With MACE-MPA-0 (machine-learned potential), we obtain for ordered Sr2Sb0.25As0.75 (space group Amm2) a cell volume V (24 atoms) of 829.0 Å³ and a volume per atom of 34.54 Å³.